Computed values

3R-WS2 (R3m), sheet, 5 layers
functional: PBE+D3(BJ)
cleavage energy: 0.58 J/m²